Calculated properties

formula, symmetry, functional, result
B1 quicklime, -, DFT-HSE06, unit cell volume (Z = 4) 111.1 Å³
Ca4MgSr5Te10, "P-1, triclinic", DFT-r2SCAN, cell volume V 687.6 Å³; number of formula units Z 1
Ge2MgO6Zn, "R3, rhombohedral", DFT (LDA), "cell volume V (hexagonal axes, 30 atoms) 287.3 Å³; volume per atom 9.577 Å³"
AgAl2Sr, "R3m, rhombohedral", DFT-r2SCAN, volume of the conventional unit cell (hexagonal axes) 299.3 Å³; number of atoms in the cell 12
PPdY, "P2_1/m, monoclinic", DFT-r2SCAN, volume of the unit cell (Z = 6) 322.4 Å³
B2NiRh2, "C2/c, monoclinic", DFT-r2SCAN, volume of the unit cell 199.8 Å³; number of atoms in the cell 20
Al3As6Ga4P, "R3m, rhombohedral", CHGNet 0.3.0 (machine-learned potential), "volume of the conventional unit cell (hexagonal axes, Z = 3) 974.0 Å³"
GeSb2Te4, R3m, DFT (LDA), volume of the unit cell (hexagonal axes) 625.5 Å³; number of formula units Z 3
BeCuInS3, "P2_1, monoclinic", DFT-r2SCAN, unit-cell volume 223.4 Å³; number of atoms in the cell 12; volume per atom 18.62 Å³
Al3InSb4, "R3m, rhombohedral", DFT-r2SCAN, cell volume V (hexagonal axes) 739.8 Å³; number of atoms in the cell 24
EuGe4Ir4Sr, "Cmmm, orthorhombic", DFT-HSE06, unit cell volume 373.9 Å³; number of atoms in the cell 20
CuRu2Ta, "I-4m2, tetragonal", DFT-r2SCAN, unit cell volume (8 atoms) 112.6 Å³; volume per atom 14.07 Å³
AgCu4, "I4/mmm, tetragonal", PET-OMAD-S (machine-learned potential), unit cell volume 124.5 Å³; number of formula units Z 2; volume per atom 12.45 Å³
tetragonal silver indium diselenide, -, optB86b-vdW, unit cell volume (Z = 4) 450.4 Å³; volume per atom 28.15 Å³
GaGe7Hf3Nb, "Imm2, orthorhombic", DFT-r2SCAN, volume of the unit cell 416.9 Å³; number of formula units Z 2
Cd2Hg3S2Te3, Cm, PET-OMAD-S+D3(BJ) (machine-learned potential), cell volume 584.3 Å³; number of formula units Z 2; volume per atom 29.21 Å³